Simulation summary

Task: estimate the HSE06 result for the (111) facet of CaV2O6 (calcium metavanadate) (C2/m) (top layer O, then O and O, from the bulk band edges).
Answer: conduction band minimum below the vacuum level 4.28 eV